compound, space group, system, theory, remark, result, measured
hexagonal YGaO3(21-30) slab, No. 185, "terminated by half a plane of O over 0.5 Ga (out of YGaO), half a plane of O, YGa0.5O2 (out of YGaO3) and YGaO3, from the bulk band edges", DFT (r2SCAN), -, surface electron affinity 2.55 eV, -
LiLuMnO3, No. 63, -, r²SCAN+U, -, energy above hull 336 meV/atom; density 5.46 g/cm³, -
BaSr2PbF8, I4/mmm, -, hybrid DFT (HSE06), -, theoretical band gap 6.78 eV, -
Sr3Mg2Cu4, C2/m, -, DFT (r2SCAN), -, mean Bader basin volume (Sr) 22.6 Å³; mean Bader basin volume (Mg) 13.8 Å³; mean Bader basin volume (Cu) 31.9 Å³, -
Ta2VMnCo2, No. 12, -, DFT (r2SCAN), doubtful, lowest optical phonon at the zone centre (negative if imaginary) 116.1 cm⁻¹, -
Sr2ZnSi2O7, P-421m, (101) surface, DFT (r2SCAN), -, surface ionization energy 5.58 eV, -
YCuAsO, P4/nmm, -, DFT (r2SCAN), -, bulk modulus 88 GPa, -
TiNb14Al, P4/mmm, "neutral Ti-on-Nb antisite (site 2 of 5), 32-atom cell", DFT (r2SCAN), -, density of states within about 0.4 eV of the Fermi level 1.189 states/eV per atom, -
BaSrBi2B2S8, Cm, -, DFT (PBEsol), -, formation energy -0.96 eV per atom, -
Sr4BiSbO, No. 107, -, HSE06 + spin-orbit coupling, -, undoped Seebeck coefficient with scattering by density of states (600 K) -467 μV/K; undoped Seebeck coefficient with scattering by density of states (900 K) -347 μV/K, -
Ag6Zn5Ga, No. 65, -, DFT (r2SCAN), -, field gradient Vzz (Ga) 0.42 ×10²¹ V/m²; field gradient's asymmetry (Ga) 0.59; quadrupole coupling size (Ga) 1.72 MHz; highest NQR line (Ga) 0.910 MHz, -
NbP(001)/Te(10-10), -, -, r²SCAN+rVV10, -, shortest distance across 2.78 Å, -
NbMoSiGe, Pmm2, -, PET-OMAD-S (machine-learned potential), without LO-TO splitting, highest zone-center phonon frequency 408 cm⁻¹, -
BaOs2B2, No. 139, -, DFT (r2SCAN), -, density 9.73 g/cm³; energy above competing phases -17 meV/atom; cohesive energy 6.40 eV/atom; states at Fermi level 0.60 per eV per atom, -
Sr2AgIn2, No. 38, -, DFT (r2SCAN), -, colour CIELAB (L*) 74; colour CIELAB (a*) 7; colour CIELAB (b*) 0.00; colour CIELAB (C*) 7, -
HfAu4Al3, No. 166, -, DFT (r2SCAN), -, field gradient's asymmetry (Hf) 0.04, -
C10H10N4, No. 2, -, r²SCAN+rVV10, -, elastic constant (C44) 15.3 GPa; elastic constant (C55) 7.5 GPa; elastic constant (C66) 8.7 GPa; elastic constant (C14) 1.0 GPa; elastic constant (C15) -0.2 GPa; elastic constant (C16) 0.0 GPa, -
La12GeSi6, No. 204, -, DFT (r2SCAN), "metallic, and in good metals electrons carry most of the heat", bulk over shear modulus 6.18; longitudinal sound speed 2.96 km/s; transverse sound speed 1.08 km/s; mean sound speed 1.23 km/s; Debye temperature 117 K; minimum lattice thermal conductivity 0.29 W/(m K), -
SrCa2Te3, No. 71, "tellurium self-interstitial, at the defect's most favorable μ limit", r²SCAN+rVV10 with HSE06 band edges, -, formation energy with Fermi level in mid gap 1.98 eV, -
trigonal SiO2(10-10)/AlP(110), -, -, r²SCAN+rVV10, -, shortest distance across 1.69 Å, -
WBr3Cl, No. 2, -, r²SCAN+U+rVV10, -, hole mass (at 6° from [111]) 2.3 m_e; hole mass (at 13° from [1−11]) 7.0 m_e; hole mass (at 16° from [11−1]) 20 m_e, -
NaCaOsSiO6, No. 4, -, hybrid DFT (HSE06), -, theoretical least direct gap 2.12 eV; density 6.28 g/cm³; energy above competing phases 147 meV/atom, -
MgHg3RhNi, No. 12, external pressure of 4 GPa, DFT (r2SCAN), -, density of states within about 0.2 eV of the Fermi level 0.407 states/eV per atom, -
MnOsSi4, No. 123, -, r²SCAN+SOC, -, theoretical band gap 0.00 eV, -
ordered Mg0.4Cd0.6Te0.2S0.8, No. 119, substitutional lithium impurity at the magnesium site, r²SCAN+rVV10 with HSE06 band edges, -, transition level above valence band (0/-1) 0.11 eV; transition level below conduction band (0/-1) 1.66 eV, -
BaLaCuS3, No. 62, -, DFT (r2SCAN), -, hole mass (along c) 1.5 m_e; hole mass (along b) 2.2 m_e; hole mass (along a) 2.9 m_e, -
TlOsO3, No. 148, -, r²SCAN+rVV10, -, "sizes of spin moments (with spin-orbit coupling, Os) 1.07 μB", -
C7H7NO4S, No. 14, -, r²SCAN+rVV10, -, "electrons per atom (filled shells, N 2p) 2.0; band centre from the valence band top (filled shells, N 2p) -7.22 eV; electrons per atom (filled shells, S 3p) 1.8; band centre from the valence band top (filled shells, S 3p) -6.09 eV", -
brookite (TiO2), -, (021) surface, DFT (r2SCAN), -, surface energy 0.87 J/m², "TiO2 (brookite, Pbca): mean surface energy = 1 J/m² (calorimetry)"
a-Si30.4Al6.5B3.6O26.8N32.7, -, -, r²SCAN+rVV10, a learned potential made the glass, harmonic heat capacity (500 K) 0.987 J/(g K); harmonic heat capacity (600 K) 1.06 J/(g K), -
La3Tl2Sn5, Cmmm, -, DFT (r2SCAN), -, states at the Fermi level 0.56 per eV per atom, -
Ta2PtS6 (2L), -, -, r²SCAN+rVV10, -, normal stiffness 65.1 GPa/nm; shear stiffness 26.5 GPa/nm; gap between the layers' outermost nuclei 2.28 Å, -